| Crystal | Space group | Method | Result |
|---|---|---|---|
| FeTeSe | Pmn21 | r²SCAN | Fe 3d contribution to N(EF) in states per eV per Fe atom 0.46; Te 5s contribution to N(EF) in states per eV per Te atom 0.006; Te 5p contribution to N(EF) in states per eV per Te atom 0.24; Se 4p contribution to N(EF) in states per eV per Se atom 0.12 |
| Nb2AuGa | P4/mmm | r²SCAN | Nb 4d contribution to N(EF) in states per eV per Nb atom 0.89; Au 5d contribution to N(EF) in states per eV per Au atom 0.19; Ga 4s contribution to N(EF) in states per eV per Ga atom 0.006; Ga 4p contribution to N(EF) in states per eV per Ga atom 0.21 |
| La2Ir3GaGe4 | P-4m2 | r²SCAN | La 5d contribution to N(EF) in states per eV per La atom 0.69; La 4f contribution to N(EF) in states per eV per La atom 0.11; Ir 5d contribution to N(EF) in states per eV per Ir atom 0.57; Ga 4s contribution to N(EF) in states per eV per Ga atom 0.086; Ga 4p contribution to N(EF) in states per eV per Ga atom 0.29; Ge 4s contribution to N(EF) in states per eV per Ge atom 0.044 |
| Hf5O2 | C2/c | r²SCAN | Hf 5d contribution to N(EF) in states per eV per Hf atom 0.32; O 2p contribution to N(EF) in states per eV per O atom 0.026 |